Simulation summary

We ran TPSS on Si-site Pt (site 1 of 2) in silica (SiO₂) (No. 19) (12.5% Pt-doped) and found that its net spin moment of the cell is 2 μB and its largest spin moment on one atom is 0.923 μB.
When Cr2 O6 Sr3 (No. 139) is calculated with r2SCAN+U, the field gradient Vzz (Cr) is 6.88 ×10²¹ V/m², the field gradient's asymmetry (Cr) is 0.00, the quadrupole coupling size (Cr) is 25.0 MHz and the highest NQR line (Cr) is 12.5 MHz.